Within r2SCAN, the (10-10) surface of Eu2Co12P7 in P-6 (ending in Co over P and Eu) is found to have a work function of 3.34 eV.
Mg2ZnF6 in Pnnm was studied in r2SCAN, where its volume equals 11.1 Å³/atom.
Within r2SCAN+rVV10 with HSE06 band edges, K3OI(100)/CaS(100) is found to have a valence offset (film less substrate) of 0.0508 eV and a conduction offset (film less substrate) of -0.990 eV.
Within r2SCAN, Ta2MnNi9 in P4/mmm is found to have an elastic constant (C11) of 321 GPa, an elastic constant (C12) of 170 GPa, an elastic constant (C13) of 171 GPa, an elastic constant (C33) of 307 GPa, an elastic constant (C44) of 133 GPa and an elastic constant (C66) of 131 GPa.
Within r2SCAN with HSE06 band edges, Cu vacancy in kesterite Cu2ZnGeS4 in I-4 (site 2c at 0 0.5 0.25, in the growth that favours it most) is found to have a formation energy with Fermi level in mid gap of -0.03 eV.
Ba4Li8SnBiAs6 in I-42m was studied in PET-OMat-S (machine-learned potential), where its lowest optical phonon at the zone centre (negative if imaginary) equals -83.97 cm⁻¹.
Within r2SCAN with HSE06 band edges, an O vacancy in Bi3Al5O12 in Ia-3d (remark: further charges may be stable) is found to have a zero phonon line (hole capture at charge 0) of 2.27 eV, a relaxation energy (hole capture at charge 0) of 1.08 eV, a mean phonon energy (hole capture at charge 0) of 47 meV, a lower bound on the Huang Rhys factor (hole capture at charge 0) of 22.9, a classical barrier to nonradiative capture (hole capture at charge 0) of 0.33 eV and an emission peak if radiative (hole capture at charge 0) of 1.20 eV.
InVF4 in C2/c was studied in HSE06, where its calculated band gap equals 2.14 eV.
Within r2SCAN+U+rVV10, TlMnInBr4 in P21/m is found to have an electron effective mass of 0.57 m_e.
Within r2SCAN, Sc3Zr3PdTe2 in P-62m is found to have a field gradient Vzz (Sc) of -2.65 ×10²¹ V/m², a field gradient's asymmetry (Sc) of 0.10, a quadrupole coupling size (Sc) of 14.1 MHz, a highest NQR line (Sc) of 3.02 MHz, a field gradient Vzz (Zr) of -5.21 ×10²¹ V/m² and a field gradient's asymmetry (Zr) of 0.82.
Within r2SCAN+rVV10, Ba2InGeTe5 in Cmc21 is found to have a field gradient Vzz (In) of 5.55 ×10²¹ V/m², a field gradient's asymmetry (In) of 0.17, a quadrupole coupling size (In) of 104 MHz, a highest NQR line (In) of 17.2 MHz, a field gradient Vzz (Ge) of -7.64 ×10²¹ V/m² and a field gradient's asymmetry (Ge) of 0.05.
HfZrAs2Se2 in Imm2 was studied in r2SCAN, where its elastic constant (C11) equals 166 GPa, its elastic constant (C12) equals 35.1 GPa, its elastic constant (C13) equals 64.7 GPa, its elastic constant (C22) equals 275 GPa, its elastic constant (C23) equals 52.6 GPa and its elastic constant (C33) equals 182 GPa.